Calculated properties

LDA (VWN) run on tetragonal MnRh2Al3 [P4/mmm], +1.5% biaxial strain in the (001) plane, other dimensions held finished: D(E) averaged from about 0.2 eV below to about 0.2 eV above EF = 0.394 states/eV per atom, spin polarisation near the Fermi level = -3.28 %, largest atomic spin magnetic moment = 2.271 Bohr magnetons
hybrid DFT (HSE06) run on hexagonal TiPdGe [P-62m], +1% uniaxial strain along [11-20] finished: D(E) averaged from about 0.2 eV below to about 0.2 eV above EF = 0.209 states/eV per atom, strain energy = 0.783 meV atom⁻¹, uniaxial stress (tension positive) = 1.635 GPa